Within r2SCAN meta-GGA, Ga-site Ir (IrGa) in GaInO3 II (substitution level 1/6) is found to have a highest spin moment of any atom of 1.072 Bohr magnetons.
Hf3MnIr2 (space group Cmmm) was studied in r2SCAN meta-GGA, where its DOS at EF with SOC equals 0.28 per eV per atom and its cohesive energy including spin-orbit coupling equals 6.42 eV/atom.
orthorhombic Ba-Cd-Ag-Zn compound BaCd2AgZn (space group #42) was studied in SOGGA, where its mean atomic volume equals 24.3 A^3/atom.
monoclinic C17H19NO2 (space group #4) was studied in r2SCAN+rVV10, where its mean atomic volume equals 8.3 A^3/atom.